Compound, Space group, Case, Method, Atomic volume [Å^3/atom]
Pb₅Sn₂Se₂Te₅, R3m, at a pressure of 1 GPa, GFN1-xTB (tight binding), 27.2